DFT (r2SCAN) gives ZrTi3Sb2 [Pmc21] a nearest-neighbour Ti–Sb distance of 2.81 angstrom, a nearest-neighbour Ti–Ti distance of 2.86 angstrom and a nearest-neighbour Zr–Sb distance of 2.96 angstrom.
hybrid DFT (HSE06) gives monoclinic Li2NaSiF8 [P2/m, monoclinic] a highest F on-site moment magnitude within atom-centered spheres of 0.48 Bohr magnetons.
DFT (r2SCAN) gives tetragonal Pt6VTi [P4/mmm, tetragonal] a net spin moment of 0.2 μB per atom.
DFT (r2SCAN) gives hexagonal AlZnCe3S7 [P6_3, hexagonal] (calculated at 600 K) a cutoff frequency for 50% of the phonon heat transport of 36 cm^-1 and a cutoff frequency for 90% of the phonon heat transport of 97 cm^-1.
r2SCAN + SOC gives rhombohedral Pd2KS3 [R-3m, rhombohedral] a r2SCAN-calculated gap including spin-orbit effects of 1.12 eV.
r2SCAN+rVV10 gives Rb2MgUTe4 [P2/m] a cell volume per atom of 36 Å³ per atom.
r2SCAN+rVV10 with HSE06 band edges gives Te on the Bi site in monoclinic BiCa2F [P2_1/c, monoclinic] (at the chemical potential limit most favorable to the defect) (remark: further charges may be stable) a ΔH_f (E_F = E_VBM + E_g/2) of 0.23 eV.
DFT (r2SCAN) gives a (1 1 1)-oriented cubic RhScTe surface [F-43m, cubic] (terminated by a half-occupied layer of Te over Rh) an electron work function of 4.9 eV.
BEEF-vdW gives monoclinic C2As2F12N2Te4 [P2_1/c, monoclinic] (under 2 GPa) (remark: doubtful) an electron effective mass m* of 2.14 m_e.
DFT (r2SCAN) gives Ca4LaZn5 [P4/mmm] a reflectivity for light of wavelength 450 nm of 59 %, a reflectivity for light of wavelength 550 nm of 58 %, a reflectivity for light of wavelength 633 nm of 55 % and a reflectivity for light of wavelength 650 nm of 57 %.
r2SCAN+U and PBEsol+U predicts that PtCrSbO6 [P42nm] has a largest longitudinal piezoelectric stress constant of 0.09 C/m2, a largest longitudinal piezoelectric charge coefficient of 0.3 pC/N, a largest shear component of the piezoelectric strain tensor of 0.7 pC/N, a magnitude of the hydrostatic piezoelectric strain constant of 0.1 pC/N, a maximum longitudinal piezoelectric voltage coefficient g_33* of 3.0 mV m/N and a largest squared thickness coupling factor of 0.0 %.
r2SCAN+rVV10 with HSE06 band edges predicts that Cmc21 SrBi2Ta2O9(100) on P4/nmm WO3(001) has a valence-band offset (film minus the substrate) of 0.41 eV and a conduction-band offset (film minus the substrate) of 2.49 eV.
r2SCAN+U predicts that triclinic V3Sn3Cr2Li4O16 [P1, triclinic] has a Cr 3d orbital occupancy per atom of 4.0, a normalized first moment of the occupied Cr 3d projected density of states about the VBM of -2.80 eV, a Sn 5s orbital occupancy per atom of 0.6, a normalized first moment of the occupied Sn 5s projected density of states about the VBM of -7.75 eV, a Sn 5p orbital occupancy per atom of 0.9 and a normalized first moment of the occupied Sn 5p projected density of states about the VBM of -5.50 eV.
MS-PBEl gives 1T-NbSe2 [P-3m1] (-1.2% uniaxial strain along [1-100]) a DOS within ~0.2 eV of E_F of 0.569 states/eV per atom and a mean magnitude of the group velocity on the Fermi surface of 4.808 10⁵ m/s.
DFT (r2SCAN) gives orthorhombic TiAu2BaTe4 [I222, orthorhombic] a ΔE_f of -0.8 eV/atom.
DFT (r2SCAN) predicts that La2YSbO7 [Imma] has an E_hull of 0.0 meV atom⁻¹, an atomization energy per atom of 6.32 eV/atom, a calculated density of 6.19 g/cc and a formation energy with SOC of -3.193 eV/atom.
DFT (r2SCAN) predicts that YSiSe3 [P21/c] has an average Bader volume of Y of 16.0 Å3, an average Bader volume of Si of 9.8 Å3 and an average Bader volume of Se of 32.3 Å3.
DFT (r2SCAN) predicts that hexagonal PtNi5 [P-62m, hexagonal] has a DOS(E_F) (with SOC) of 1.39 per eV per atom and a cohesive energy including spin-orbit coupling of 4.67 eV/atom.
r2SCAN+D4+SOC gives monoclinic Cd2Si2PSbAs2 [C2, monoclinic] (ε_[010] = +1%, uniaxial) a calculated minimum direct band gap of 0.888 eV.
DFT (r2SCAN) gives cubic Ni6NbAs [Pm-3m, cubic] a calculated density of 9.25 g/cc, an energy relative to competing phases of 89 meV atom⁻¹, an atomization energy per atom of 4.80 eV/atom and a D(E_F) of 0.83 per eV per atom.
r2SCAN+rVV10 shifted to the HSE06 gap gives tetragonal C14H24FeKN8 [I4/m, tetragonal] a RI (long-wavelength limit) of 1.61, a high-frequency dielectric constant ε_∞ of 2.61, a real part of the complex refractive index at 589 nm of 1.63, a zero-frequency electronic birefringence Δn(0) of 0.009, a birefringence (λ = 589 nm) of 0.011 and a ν_d of 49.
HSE06+BSE predicts that stishovite (SiO2) [P4_2/mnm, tetragonal] has a refractive index at λ = 589 nm from the Bethe–Salpeter equation of 1.851. When SiO2 (P42/mnm) is measured, the refractive index is 1.799 (stishovite, at 589 nm, single value).
r2SCAN+rVV10 gives amorphous zinc aluminum oxide (Zn0.66Al0.34O1.17) (remark: a learned potential made the glass) a mass density (ρ) of 4.528 g/cc, a modulus of elasticity in tension of 101.415 GPa, an avg. CN of cations of 4.135, an average bond length d_avg of 1.907 angstrom and a formation energy E_f of -2.191 eV/atom.
DFT (r2SCAN) predicts that orthorhombic Zr3GeAs2 [Immm, orthorhombic] has a magnitude of e²qQ/h at the As site of 5.23 MHz and a highest zero-field quadrupole resonance frequency of the As nuclei of 2.62 MHz.
BEEF-vdW gives monoclinic BiSAt [P2_1/m, monoclinic] (ε_[100] = +4.5%, uniaxial) an E_strain of 1.051 meV atom⁻¹ and a uniaxial stress (tension positive) of 0.104 GPa.
r2SCAN+rVV10 predicts that monoclinic Y2DyCs3S6 [C2/m, monoclinic] has an energy separation between the two highest valence bands of 0.00 eV.
r2SCAN+rVV10 predicts that rhombohedral LaCuO3(10-14) on top of γ-Sr2GeSe4(100), lattice match 2 (remark: this method failed a lab check: work of separation) has a work of separation of 0.948 J m-2.
r2SCAN+rVV10 gives Ca(111) deposited on N-terminated ε-Fe2N-type Ta2N(−12−11) a work of separation of 2.02 J m-2, an adhesion energy W_ad (capped at twice the metal's surface energy) of 1.12 J m-2, a contact angle (CA) of 0 deg and an interface distance d_int of 1.47 angstrom.
r2SCAN + SOC predicts that holes in hexagonal PdLi2 [P6/mmm, hexagonal] (remark: The undoped crystal's own electrons and holes change the coefficient by 10 μV/K or more up to 10²¹ per cm³ at 300 K, up to 10²¹ at 600 K and up to 10²¹ at 900 K, and the second set's often at heavier doping and lower temperature too. Those values, of which some even have their sign reversed, hang on the overlap, and on giving electrons and holes the same relaxation time. HSE06 gives these bands no gap) has a Seebeck coefficient (1e+18 cm⁻³ doping, 600 K) of -7 uV/K, a Seebeck coefficient (1e+19 cm⁻³ doping, 600 K) of -7 uV/K, a Seebeck coefficient (1e+20 cm⁻³ doping, 600 K) of -7 uV/K and a Seebeck coefficient (1e+21 cm⁻³ doping, 600 K) of -7 uV/K.
an optimally tuned hybrid (PBE-based, with a spin-orbit correction) predicts that trigonal CuLiKPO4 [P3_2, trigonal] has an excess of the minimum direct energy gap over E_g as predicted by the optimally tuned hybrid of 0.17 eV.
optB88-vdW predicts that orthorhombic Cu3PtRh2 [Amm2, orthorhombic] has a ΔE_f of 0.0 eV/atom.
Boltzmann equation in r2SCAN+U predicts that BiFeO4 [I41md] has a relative contribution of phonon coherences to the lattice thermal conductivity at 300 K (BTE, r2SCAN+U) of 3.68 % and a mean fractional phonon linewidth ⟨Γ/ω⟩ at T = 300 K from r²SCAN+U of 1.8 %.